crystal	method	net magnetic moment [μB/formula unit]
orthorhombic LiMgN	r²SCAN	0.00